Computed values

Cr₃Rh₄Ge (I4/mmm) was studied in DFT (r2SCAN), where its elastic constant C11 equals 278 GPa, its elastic constant C12 equals 139 GPa, its elastic constant C13 equals 167 GPa, its elastic constant C33 equals 280 GPa, its elastic constant C44 equals 135 GPa and its elastic constant C66 equals 145 GPa.
La₃Ti₃O₈Se₂ (P2₁/m) was studied in r²SCAN+U, where its elastic constant C46 equals -8.1 GPa.
Ca₂LaPt₃ (Cmmm) was studied in DFT (r2SCAN), where its elastic constant C44 equals 27.4 GPa, its elastic constant C55 equals 26.5 GPa and its elastic constant C66 equals 33.2 GPa.
Within r²SCAN+U, Mg2CrO2(BO3) (Pbam) is found to have an elastic constant C44 of 50.8 GPa, an elastic constant C55 of 81.8 GPa and an elastic constant C66 of 140 GPa.
Within r²SCAN+U, cubic PbMn₇O₁₂ is found to have an elastic constant C11 of 294 GPa, an elastic constant C12 of 147 GPa and an elastic constant C44 of 72.0 GPa.
Ca₂NiTeO₆ (P2₁/c) was studied in r²SCAN+U, where its elastic constant C46 equals 1.1 GPa.
Ca₂BN₂H (Pnma) was studied in DFT (r2SCAN), where its elastic constant C44 equals 10.2 GPa, its elastic constant C55 equals 37.3 GPa and its elastic constant C66 equals 33.4 GPa.
BiTiS₂ (P2/c) was studied in DFT (r2SCAN), where its elastic constant C11 equals 163 GPa, its elastic constant C12 equals 34.6 GPa, its elastic constant C13 equals 45.7 GPa, its elastic constant C22 equals 130 GPa, its elastic constant C23 equals 40.3 GPa and its elastic constant C33 equals 120 GPa.
SrAgAuZn (R3m) was studied in DFT (r2SCAN), where its elastic constant C11 equals 105 GPa, its elastic constant C12 equals 51.7 GPa, its elastic constant C13 equals 30.7 GPa, its elastic constant C33 equals 64.4 GPa, its elastic constant C44 equals 17.7 GPa and its elastic constant C14 equals 5.0 GPa.
Ba2CeCu2Te5 (C2/m) was studied in r²SCAN+rVV10, where its elastic constant C11 equals 51.7 GPa, its elastic constant C12 equals 34.2 GPa, its elastic constant C13 equals 30.5 GPa, its elastic constant C22 equals 78.5 GPa, its elastic constant C23 equals 18.0 GPa and its elastic constant C33 equals 63.3 GPa.
CrVMoO₇ (P1̄) was studied in r²SCAN+U, where its elastic constant C44 equals 24.0 GPa, its elastic constant C55 equals 21.9 GPa, its elastic constant C66 equals 24.4 GPa, its elastic constant C14 equals 4.7 GPa, its elastic constant C15 equals -18.1 GPa and its elastic constant C16 equals 2.7 GPa.
ZnGa2Te2Se2 (P1) was studied in r²SCAN+rVV10, where its elastic constant C11 equals 60.4 GPa, its elastic constant C12 equals 29.4 GPa, its elastic constant C13 equals 33.2 GPa, its elastic constant C22 equals 62.3 GPa, its elastic constant C23 equals 32.1 GPa and its elastic constant C33 equals 65.6 GPa.
C10H20Cl2CuN4O10 (P-1) was studied in r²SCAN+rVV10, where its elastic constant C45 equals -1.6 GPa, its elastic constant C46 equals 0.5 GPa and its elastic constant C56 equals -1.4 GPa.
La2SnSe4 (C2/m) was studied in r²SCAN+rVV10, where its elastic constant C44 equals 20.5 GPa, its elastic constant C55 equals 18.8 GPa, its elastic constant C66 equals 13.4 GPa, its elastic constant C15 equals -5.4 GPa, its elastic constant C25 equals -2.3 GPa and its elastic constant C35 equals -1.5 GPa.
La₃Mg₇Sn₄ (C2/m) was studied in DFT (r2SCAN), where its elastic constant C44 equals 46.2 GPa, its elastic constant C55 equals 24.6 GPa, its elastic constant C66 equals 40.9 GPa, its elastic constant C15 equals -5.2 GPa, its elastic constant C25 equals 1.7 GPa and its elastic constant C35 equals -0.3 GPa.
ordered Rb₁.₅K₀.₅AgSb (Pm) was studied in r²SCAN+rVV10, where its elastic constant C46 equals 5.1 GPa.
Li5NbO5 (C2/c) was studied in DFT (r2SCAN), where its elastic constant C11 equals 183 GPa, its elastic constant C12 equals 61.3 GPa, its elastic constant C13 equals 29.8 GPa, its elastic constant C22 equals 112 GPa, its elastic constant C23 equals 61.8 GPa and its elastic constant C33 equals 140 GPa.
ordered TiIn₀.₂Ga₀.₈ (P4/mmm) was studied in DFT (r2SCAN), where its elastic constant C11 equals 210 GPa, its elastic constant C12 equals 63.9 GPa, its elastic constant C13 equals 90.7 GPa, its elastic constant C33 equals 185 GPa, its elastic constant C44 equals 106 GPa and its elastic constant C66 equals 50.0 GPa.
Ni₆Si₅ (P2₁/m) was studied in DFT (r2SCAN), where its elastic constant C44 equals 122 GPa, its elastic constant C55 equals 86.6 GPa, its elastic constant C66 equals 112 GPa, its elastic constant C15 equals -19.8 GPa, its elastic constant C25 equals -6.9 GPa and its elastic constant C35 equals 4.3 GPa.
BaSrHgSb2 (Cmc21) was studied in r²SCAN+rVV10, where its elastic constant C11 equals 83.4 GPa, its elastic constant C12 equals 32.7 GPa, its elastic constant C13 equals 22.4 GPa, its elastic constant C22 equals 60.8 GPa, its elastic constant C23 equals 21.9 GPa and its elastic constant C33 equals 39.2 GPa.
Within DFT (r2SCAN), CuInTiSe₃ (Cmcm) is found to have an elastic constant C11 of 99.7 GPa, an elastic constant C12 of 24.6 GPa, an elastic constant C13 of 20.0 GPa, an elastic constant C22 of 45.4 GPa, an elastic constant C23 of 14.1 GPa and an elastic constant C33 of 113 GPa.
Within DFT (r2SCAN), La₃Rh₂PtIn₃ (P6̄2m) is found to have an elastic constant C11 of 122 GPa, an elastic constant C12 of 71.1 GPa, an elastic constant C13 of 79.9 GPa, an elastic constant C33 of 128 GPa and an elastic constant C44 of 40.2 GPa.
ZrNiSi2 (Cmcm) was studied in DFT (r2SCAN), where its elastic constant C11 equals 250 GPa, its elastic constant C12 equals 117 GPa, its elastic constant C13 equals 114 GPa, its elastic constant C22 equals 259 GPa, its elastic constant C23 equals 142 GPa and its elastic constant C33 equals 274 GPa.
Within DFT (r2SCAN), NdAu₂Si₂ (I4/mmm) is found to have an elastic constant C11 of 194 GPa, an elastic constant C12 of 60.6 GPa, an elastic constant C13 of 101 GPa, an elastic constant C33 of 201 GPa, an elastic constant C44 of 73.0 GPa and an elastic constant C66 of 36.7 GPa.
Within r²SCAN+U, Bi₂CoSnO₆ (P2₁/c) is found to have an elastic constant C46 of 1.6 GPa.
Zr₂Pd₃Cu (P4mm) was studied in DFT (r2SCAN), where its elastic constant C11 equals 207 GPa, its elastic constant C12 equals 142 GPa, its elastic constant C13 equals 112 GPa, its elastic constant C33 equals 277 GPa, its elastic constant C44 equals 57.3 GPa and its elastic constant C66 equals 94.9 GPa.
Within DFT (r2SCAN), Cu3Au-type Mn₃Rh is found to have an elastic constant C11 of 186 GPa, an elastic constant C12 of 97.0 GPa and an elastic constant C44 of 114 GPa.
TbNiIn₂ (Cmcm) was studied in DFT (r2SCAN), where its elastic constant C44 equals 55.0 GPa, its elastic constant C55 equals 82.1 GPa and its elastic constant C66 equals 36.8 GPa.
Sc₄N (C2/c) was studied in DFT (r2SCAN), where its elastic constant C44 equals 65.4 GPa, its elastic constant C55 equals 57.8 GPa, its elastic constant C66 equals 15.1 GPa, its elastic constant C15 equals 8.0 GPa, its elastic constant C25 equals -0.7 GPa and its elastic constant C35 equals -12.9 GPa.
Within r²SCAN+rVV10, La₃N₂ (R3̄m) (remark: elastically unstable) is found to have an elastic constant C11 of 115 GPa, an elastic constant C12 of 48.2 GPa, an elastic constant C13 of 21.4 GPa, an elastic constant C33 of 99.7 GPa, an elastic constant C44 of -0.3 GPa and an elastic constant C14 of 5.1 GPa.
AuPS4 (P-1) was studied in r²SCAN+rVV10, where its elastic constant C44 equals 20.4 GPa, its elastic constant C55 equals 14.7 GPa, its elastic constant C66 equals 14.1 GPa, its elastic constant C14 equals 9.4 GPa, its elastic constant C15 equals -8.6 GPa and its elastic constant C16 equals -7.4 GPa.
EuNiIn₄ (Cmcm) was studied in DFT (r2SCAN), where its elastic constant C11 equals 112 GPa, its elastic constant C12 equals 31.3 GPa, its elastic constant C13 equals 51.8 GPa, its elastic constant C22 equals 107 GPa, its elastic constant C23 equals 42.3 GPa and its elastic constant C33 equals 88.1 GPa.